Computed values

r2SCAN+rVV10 run on orthorhombic MnC₆S (Amm2, No. 38) finished: net magnetic moment per f.u. = 0.00 μ_B
r2SCAN run on trigonal Zn₅N₃ (P3̄1m, No. 162) finished: magnetic moment = 0.00 μB per formula unit
r2SCAN+rVV10 run on cubic Na₃AsTe₃ (P2₁3, No. 198) finished: magnetic moment per formula unit = 0.00 μB
r2SCAN run on orthorhombic Y₂CuGe₆ (Amm2, No. 38) finished: total spin moment = 0.00 μB per formula unit
r2SCANh run on tetragonal Hg₄TeSe₃ (I4̄2m, No. 121) finished: magnetic moment = 0.00 μB per formula unit
r2SCAN run on rhombohedral Rb₂Co₃ZrF₁₂ (R3̄m, No. 166) (remark: another spin order may be lower) finished: net moment = 3.01 μB/formula unit
r2SCAN run on TaVGaC (P-6m2) finished: net magnetic moment = 0.00 μB per formula unit
PBE+U run on orthorhombic Mn₄Ag₃O₈ (Pmmn, No. 59) (remark: another spin order may be lower) finished: net magnetic moment per f.u. = 15.0 μ_B
r2SCAN+rVV10 run on diyttrium carbide electride finished: net magnetic moment = 0.29 μB per formula unit
BEEF-vdW run on tetragonal MnGaAl (P4₂/mmc, No. 131) (remark: other calculations of this phase find no net moment) finished: total magnetic moment = 1.46 μB per formula unit
r2SCAN run on orthorhombic cesium metatitanate (Cs₂TiO₃) (Cmcm, No. 63) finished: magnetic moment = 0.00 μB per formula unit
PBEsol run on orthorhombic HfNb₂Cr₂N₅ (Imm2, No. 44) (remark: another spin order may be lower) finished: magnetic moment = 3.53 μB/formula unit